* HgPbSe2 [P-4m2], +2% biaxial strain in the (110) plane: mBEEF computed band gap 0.39 eV
* RbYIn2Br6 [R3]: r²SCAN+rVV10 computed band gap 3.59 eV
* Ti4Pd3Cu2 [C2/m]: r²SCAN computed band gap 0.00 eV
* PbSn3Te4 [Pm-3m]: HSE06 computed band gap 0.21 eV
* EuYNi2Ge4 [Amm2]: r²SCAN computed band gap 0.00 eV
* Sr3CoFe2O9 [C2/m]: r²SCAN+U computed band gap 0.00 eV
* AuAlSeS [P-1]: r²SCAN+rVV10 computed band gap 0.95 eV
* KBaBi2O6 [I-42m]: r²SCAN computed band gap 0.00 eV
* TiRhNiCu [Pmmm]: HSEsol computed band gap 0.00 eV
* potassium trichlorostannate (KSnCl3) [R3c]: r²SCAN+rVV10 computed band gap 3.73 eV
* InAl3P3Bi [P3m1]: HSE06 computed band gap 0.33 eV
* TaNb2Au6Al3 [Cmmm]: HSEsol computed band gap 0.00 eV